crystal & space group & system & functional & QP mass enhancement \\
\hline
Ga$_4$Cr$_2$Sc(1 0 1) & I4/mmm & 3.9 Å thin film & PBEsol+DMFT & 1.472 \\